First-principles data

the learned potential PET-OMATPES, at its own relaxed structure and not DFT's predicts that V2CsO2F5 (No. 80) has an equilibrium volume predicted by a machine-learned interatomic potential of 18.52 Å³/atom, a MLIP formation energy (MLIP-relaxed structures) of -2.945 eV per atom and a formation energy with respect to competing phases, with relaxations and energies from the same ML interatomic potential of 82 meV per atom.
the learned potential PET-MAD, at its own relaxed structure and not DFT's gives lithium mercury iodide (LiHgI) (No. 63) an equilibrium volume predicted by a machine-learned interatomic potential of 28.24 Å³/atom, a MLIP formation energy (MLIP-relaxed structures) of -0.890 eV per atom and a formation energy with respect to competing phases, with relaxations and energies from the same ML interatomic potential of 41 meV per atom.
the learned potential PET-MAD, at its own relaxed structure and not DFT's predicts that thallium lead copper oxide (TlPbCuO2) (No. 2) has an equilibrium volume predicted by a machine-learned interatomic potential of 20.08 Å³/atom, a MLIP formation energy (MLIP-relaxed structures) of -0.812 eV per atom and a formation energy with respect to competing phases, with relaxations and energies from the same ML interatomic potential of 43 meV per atom.
the learned potential PET-MAD, at its own relaxed structure and not DFT's predicts that the La-Au-Cd compound LaAu2Cd3 (No. 191) has an equilibrium volume predicted by a machine-learned interatomic potential of 22.35 Å³/atom, a MLIP formation energy (MLIP-relaxed structures) of -0.471 eV per atom and a formation energy with respect to competing phases, with relaxations and energies from the same ML interatomic potential of 27 meV per atom.
the learned potential PET-MAD, at its own relaxed structure and not DFT's predicts that technetium germanide (TcGe) (No. 198) has an equilibrium volume predicted by a machine-learned interatomic potential of 14.71 Å³/atom, a MLIP formation energy (MLIP-relaxed structures) of -0.139 eV per atom and a formation energy with respect to competing phases, with relaxations and energies from the same ML interatomic potential of 43 meV per atom.